Computed values

At the r2SCAN+U level, FeMgO14P4V (P1, No. 1) shows an energy of formation of -2.5 eV per atom.